Ti5MnIr6 in P2/m was studied in HISS (remark: not the ground state), where its magnetic moment per formula unit equals 4.52 μB. Within DFT (r2SCAN), Y2Si2O7 in P4_12_12 is found to have a magnetic moment per formula unit of 0.00 μB.